DFT results

AuIr2Nb2 (space group P4/mbm)
functional: DFT-r2SCAN
V_zz at the Nb nucleus: 10.6 ×10²¹ V/m²
Nb quadrupolar asymmetry parameter η_Q: 0.49
magnitude of the Nb quadrupole coupling constant: 82.0 MHz
highest ν_NQR(Nb): 13.4 MHz

rubidium orthosilicate (space group C2/c)
functional: DFT-r2SCAN
formation enthalpy: -2.15 eV per atom